DFT results

According to r2SCAN meta-GGA, orthorhombic Sr3In2Ge2 (space group Immm) has an interband imaginary permittivity ε″ at 3 eV of 13 and an interband imaginary permittivity ε″ at 5 eV of 5.7.